Calculated properties

a-SbSe (atomic ratio Sb:Se = 59:41) by r²SCAN+rVV10 (remark: a learned potential made the glass) -> density 5.55 g/cm³
Cu2BeSiS4 in I-42m, Pb at the Cu position, 1 of 10 replaced by r²SCAN+rVV10 (remark: doubtful) -> net spin moment of the cell 0.407 μB, largest spin moment on one atom 0.047 μB
AgIr2Ca8 in Cm by r2SCAN -> states at Fermi level with spin-orbit coupling 0.50 per eV per atom
ZrTi2Sn2S10 in P3m1, neutral Li interstitial, 45-atom cell by HLE16 (remark: doubtful) -> theoretical widest gap near the Fermi level 0.361 eV
ordered HgAs0.75P1.25 in P1 by LDA (remark: doubtful: it includes the strain energy of another functional's geometry) -> formation energy 0.04 eV per atom
SnPbTeO6 in P-31c, Mössbauer hyperfine parameters of 119Sn by r2SCAN -> isomer shift against CaSnO3 or SnO2 (Sn) 0.17 mm/s, quadrupole splitting (Sn) -0.51 mm/s, field gradient Vzz (Sn) 6.21 ×10²¹ V/m², field gradient's asymmetry (Sn) 0.00
cubic CdF2(111)/SiO2(110) (I-42d) by r²SCAN+rVV10 -> shortest distance across 1.62 Å
hexagonal InSc3 by AM05 -> magnetic moment 0.28 μB per atom; vs lab value: saturation moment per atom = 0.0413 μB
CdPt15Si24 in P3m1 by r2SCAN -> magnetic moment 0.00 μB per atom
MgLi2TeSe4 in Imma by r2SCAN -> distance to the next valence band 0.25 eV
Ti2La2O7 in P21, O monovacancy, 2a site, fractional coordinates 0.4, 0.76, 0.06, growth limit where the defect forms most readily by r²SCAN with HSE06 band edges (remark: further charges may be stable) -> formation energy with Fermi level in mid gap -1.48 eV
AgYS2 in C2/m by HSE06 -> volume 23.6 Å³ per atom
Ni3Pt4Co3Fe6 in Cmmm, Ag at the Co position (next to 8 Fe and 4 Pt), 1 of 6 replaced by HSE06 -> largest spin moment on one atom 3.497 μB
TaZr2Ca3N6 in C2/m by r2SCAN -> unscreened plasma energy of free electrons 3.69 eV, least unscreened plasma energy over polarisations 3.58 eV, lowest plasmon 1.39 eV, width of clear window above plasmon 1.13 eV, sunlight absorbed by an opaque piece 63 %, daylight through a 10 nm film 86 %
Heusler InCu2Sc in Fm-3m by isotropic Eliashberg theory in r²SCAN -> superconducting temperature by isotropic Eliashberg theory 0.0 K
Mn3Te4 in C2/m by r2SCAN -> states at Fermi level with spin-orbit coupling 0.40 per eV per atom
Ca2Zn3Al in Cm by r2SCAN -> states at the Fermi level per eV per atom of its element (Ca 3d) 0.47, states at the Fermi level per eV per atom of its element (Zn 3d) 0.006, states at the Fermi level per eV per atom of its element (Al 3p) 0.38
SnMgAg2S4 in I-4, F at the S position, in the growth regime where the defect forms most readily by r²SCAN with HSE06 band edges -> formation energy with Fermi level at valence band top (charge +1) 0.67 eV, formation energy with Fermi level at valence band top (charge -1) 3.40 eV
Na3KRb2Br6 in C2/m by HSE06 -> theoretical least direct gap 5.41 eV, theoretical band gap with spin-orbit coupling 5.24 eV, theoretical least direct gap with spin-orbit coupling 5.24 eV
Ag2SiO3 in P212121, (001) surface plane by r2SCAN -> surface energy 0.73 J/m²
zinc-blende Si0.5Ge0.5 in F-43m, C-H pair (C_Si–H_i), ordered alloy phase by r2SCAN (remark: C_Si–H_i(+1) can rearrange into a lower defect; C_Si–H_i can rearrange into a lower defect) -> transition level above valence band (+1/0) -0.04 eV
BAs(001) covered by Lu3Si5 by r²SCAN with HSE06 band edges (remark: this method failed a lab check: a barrier's change between two contacts on one III–V crystal; this method failed a lab check: a barrier's change between two nitrides or other such compounds on Si or Ge) -> electron barrier 1.16 eV, hole barrier 0.60 eV
BiSbAsTe3SI in R3m by rev-vdW-DF2 -> volume 31.1 Å³ per atom
ZnN2H4Te in P21 by r²SCAN and r²SCAN+rVV10 -> highest polar longitudinal frequency 3435 cm-1
TcLi5O5 in C2/m by r2SCAN -> field gradient Vzz (Tc) -7.80 ×10²¹ V/m², field gradient's asymmetry (Tc) 0.41, quadrupole coupling size (Tc) 24.3 MHz, highest NQR line (Tc) 4.00 MHz
C7H6FNO4 in C2/c by r²SCAN+rVV10 -> energy above hull 161 meV/atom, cohesive energy 5.12 eV/atom, density 1.70 g/cm³
CoSr2PN in P21/m by r2SCAN -> formation energy -0.88 eV per atom
alpha-B6O by r2SCAN -> highest phonon frequency 1166 cm-1, mean phonon frequency 750 cm-1, Debye temperature of the mean phonon frequency 1438 K, widest phonon gap 67 cm-1, zero point energy 139.4 meV/atom, isochoric specific heat at 298 K 0.872 J/(g K)
CoFe6Ge in R-3m by Meep, on r²SCAN -> wire-grid extinction ratio at 365 nm 31.2 dB
AlCuLa in C2/m by r2SCAN -> unscreened plasma energy of free electrons 3.66 eV, least unscreened plasma energy over polarisations 3.38 eV, lowest plasmon 12.39 eV, plasmonic quality −ε1/ε2 at 633 nm 0.17, sunlight absorbed by an opaque piece 41 %, daylight through a 10 nm film 26 %
AlCo2Zr in Fm-3m by r2SCAN -> density of states within about 0.2 eV of the Fermi level 0.328 states/eV per atom, mean Fermi velocity 4.436 10⁵ m/s, spin polarisation near the Fermi level 95.03 %, shear modulus (Hill average) 92.64 GPa, Young's modulus (Hill average) 234.9 GPa, elastic constant C11 279.8 GPa
AlBa3P3 in Cmce by r²SCAN+rVV10 shifted to the HSE06 gap -> refractive index at long wavelengths 2.79, electronic permittivity 7.81, refractive index at 589 nm 3.30, birefringence at long wavelengths 0.109, birefringence at 589 nm 0.381, onset of direct absorption at 1 per μm 1.46 eV